Computed values

At the DFT-HSE06 level, YCu3Ni4O12 (Im-3) shows a theoretical band gap in one spin channel of 2.83 eV. At the DFT-HSE06 level, CsEu2F8 (Cmmm) shows a theoretical band gap in one spin channel of 8.99 eV. At the DFT-HSE06 level, YMn7O12 (Im-3) shows a theoretical band gap in one spin channel of 5.11 eV. At the DFT-HSE06 level, CaPdAsO6 (P312) shows a theoretical band gap in one spin channel of 3.73 eV. According to DFT-HSE06, Rb2ScV3F12 (R-3m) has a theoretical band gap in one spin channel of 8.74 eV. According to DFT-HSE06, BaMnNiP2 (I-4m2) has a theoretical band gap in one spin channel of 0.98 eV. At the DFT-HSE06 level, Cu6MnWSe8 (P-4m2) shows a theoretical band gap in one spin channel of 1.63 eV.